Computed values

r²SCAN gives Y4Ir3Ag intermetallic (space group P4/mmm) an inverse volume compressibility of 119 GPa. r²SCAN gives Ti2S3 (space group C2/m) an inverse volume compressibility of 78.7 GPa. r²SCAN gives YHfSn intermetallic (space group P4/nmm) an inverse volume compressibility of 82.0 GPa. r²SCAN gives ScZrZnAl intermetallic (space group P4mm) an inverse volume compressibility of 96.5 GPa.